Cs2Y2MgCdSe6 [Amm2]; r2SCAN; lowest Γ-point phonon frequency excluding acoustic modes (imaginary reported as negative) 35.74 cm-1; mean electronic dielectric constant ε∞ 4.721; directionally averaged long-wavelength refractive index 2.173
CoPt [P4/nmm]; r2SCAN; Poisson's ratio from the Hill-averaged bulk and shear moduli 0.330; longitudinal sound velocity vl (polycrystalline) 4.756 km s⁻¹; transverse acoustic velocity vT in polycrystalline form 2.395 km s⁻¹; elastic-constant Debye temperature TD 338.3 K